formula; space group; method; result
hexagonal Mg2 Pt1; P6₂22; SevenNet-l3i5 (machine-learned potential); conventional cell volume (18 atoms) 344.4 Å³
tetragonal Ag1 Cu1 In4; P4/mmm; DFT-PBEsol; cell volume (6 atoms) 131.8 Å³
MoSiAs; P4/nmm; r2SCAN+SOC; "unit cell volume 92.17 Å³; number of formula units Z 2"
trigonal Bi1 Ca2 I1; P3m1; DFT-PBEsol; "unit cell volume 155.8 Å³; number of atoms in the cell 4; volume per atom 38.95 Å³"